Calculated properties

TaRhNiLi in I-4m2 was studied in DFT-r2SCAN, where its volume per atom equals 13.4 Å3/atom.
Within DFT-HSE06, the (110) facet of AlZr₄ in I4/m (19.8 Å slab) is found to have an electronic DOS in a window of about ±0.2 eV centered on the Fermi energy of 1.006 states/eV per atom.